Simulation summary

At the r2SCAN+rVV10 level, RbAmI6 in P-1 shows a conventional cell volume of 338.6 Å³ and a number of atoms in the cell of 8.